{"formula": "orthorhombic ZrTaTi6Si8", "sg": "No. 25", "xc": "GGA-PBEsol", "conventional cell volume [Å³]": 235.7, "number of formula units Z": 1}
{"formula": "orthorhombic SnGeSe4", "sg": "No. 65", "xc": "GGA-PBEsol", "conventional cell volume [Å³]": 308.4, "number of atoms in the cell": 12, "volume per atom [Å³]": 25.70}
{"formula": "tetragonal MgCrRh6", "sg": "No. 123", "xc": "r²SCAN", "conventional cell volume (Z = 1) [Å³]": 110.9}
{"formula": "orthorhombic PbCuO2", "sg": "No. 74", "xc": "r²SCAN", "conventional cell volume (16 atoms) [Å³]": 226.7}
{"formula": "Cs2MgPbSe4", "sg": "I-42m", "xc": "LDA+SOC", "conventional cell volume [Å³]": 490.7, "number of formula units Z": 2}
{"formula": "TaNbV2O10", "sg": "Amm2", "xc": "SevenNet-l3i5+D3(BJ) (machine-learned potential)", "conventional cell volume [Å³]": 448.3, "number of atoms in the cell": 28, "volume per atom [Å³]": 16.01}
{"formula": "Ag2NbSbO6", "sg": "C2/m", "xc": "r²SCAN", "conventional cell volume (Z = 4) [Å³]": 567.6}
{"formula": "h-ScN", "sg": "No. 194", "xc": "PET-OMAD-S (machine-learned potential)", "conventional cell volume [Å³]": 52.55, "number of atoms in the cell": 4}
{"formula": "L12 Ni3Pd", "sg": "No. 221", "xc": "r²SCAN", "conventional cell volume [Å³]": 47.00, "number of atoms in the cell": 4}
{"formula": "cubic perovskite KCoF3", "xc": "MACE-MPA-0 (machine-learned potential)", "conventional cell volume (5 atoms) [Å³]": 71.40}
{"formula": "luzonite AlGa3As4", "sg": "No. 215", "xc": "MACE-MPA-0 (machine-learned potential)", "conventional cell volume (8 atoms) [Å³]": 188.8, "volume per atom [Å³]": 23.60}
{"formula": "tetragonal BaWSe4", "sg": "No. 141", "xc": "r²SCAN", "conventional cell volume (Z = 4) [Å³]": 877.4}